Calculated properties

Task: estimate the HSE06 with spin-orbit coupling where it matters, at 300 K result for antimonselite (Sb₂Se₃) (carriers: electrons).
Answer: m*_DOS,e (HSE06) 0.97 m_0